Simulation summary

Ta3W3C2N [#143] by PBEsol => unit-cell volume (Z = 1) 115.4 Å³
HfMoN2 [#59] by HSE06 => unit-cell volume 85.50 Å³, number of atoms in the cell 8
Ca2Os2Ge2C [C2/m] by HSE06 => unit cell volume 253.4 Å³, number of atoms in the cell 14, volume per atom 18.10 Å³
TaBe2C2 [#139] by r2SCAN => volume of the conventional unit cell 80.70 Å³, number of atoms in the cell 10
HgZnSSe [Pm] by PBEsol => unit cell volume 189.2 Å³, number of formula units Z 2
BaMo6Se6 [#174] by r2SCAN => unit-cell volume (13 atoms) 315.4 Å³, volume per atom 24.26 Å³
VMo2W3 [P4/mmm] by rev-vdW-DF2 => volume of the conventional unit cell (Z = 1) 92.51 Å³
MnCrAl2B2 [#12] by HSE06 => cell volume V 265.5 Å³, number of formula units Z 4
InGa2P3 [#44] by MACE-MPA-0 (machine-learned potential) => cell volume (12 atoms) 273.1 Å³
Li2BiInS4 [#74] by r2SCAN => cell volume V (32 atoms) 648.3 Å³
FrLuTe2 [#194] by SCAN => volume of the conventional unit cell 310.3 Å³, number of formula units Z 2, volume per atom 38.79 Å³
BiAsSe [#62] by r²SCAN+rVV10 => unit cell volume (Z = 4) 317.0 Å³, volume per atom 26.42 Å³